Simulation summary

hybrid DFT (HSE06) gives tetragonal ordered Mg0.25Zn0.75Se in P-4m2 a computed E_g^dir of 2.664 eV.